Simulation summary

## BaTiO3 (I4/m)
DFT (PBE) results
volume of the conventional unit cell: 629.9 Å³
number of atoms in the cell: 40
volume per atom: 15.75 Å³

## MgHfPtZn (F$\bar{4}$3m, No. 216)
LAK results
unit cell volume (Z = 4): 276.3 Å³

## Ga$_{2}$S$_{2}$Te (I4$_{1}$md, No. 109)
DFT (PBEsol) results
unit cell volume: 502.1 Å³
number of atoms in the cell: 20

## TlGaCl$_{6}$ (C2, No. 5)
HSE06+D3 results
conventional cell volume (Z = 2): 424.4 Å³